With HSE06 hybrid DFT, we obtain for ZnNa₆F₈ (No. 225) a calculated band gap of 7.41 eV. With PET-OMat-S (machine-learned potential), we obtain for LaAg4Zn2 (I4/mmm) a lowest optical phonon at the zone centre (negative if imaginary) of 47.14 cm⁻¹. Calculations on Sc₄NiN₃ (No. 123) with r2SCAN meta-GGA yield a resistivity at 300 K of a square wire 8 nm wide in r2SCAN, with any correction for spin-orbit coupling of 19.5 μΩ cm, a Drude lifetime of the electrons at 300 K in r2SCAN, with any correction for spin-orbit coupling of 29.9 fs, a phonon-limited resistivity at 77 K by Ziman's formula in r2SCAN, with any correction for spin-orbit coupling of 1.39 μΩ cm, a plasma energy in r2SCAN, with any correction for spin-orbit coupling of 3.06 eV, a rise of the phonon-limited resistivity with temperature at 300 K in r2SCAN, with any correction for spin-orbit coupling of 0.447 % per K and a ratio of the highest to the lowest resistivity by direction of 95.41. With HISS, we obtain for the (100) surface plane of ordered Sn₀.₅Ge₃.₅C (No. 119) (7.4 Å film) (remark: doubtful: it includes the strain energy of another functional's geometry) a surface energy of 0.93 J/m².